{"formula": "gamma-TiAl", "sg": "P4/mmm", "xc": "PBEsol", "unit cell volume [Å³]": 31.54, "number of atoms in the cell": 2}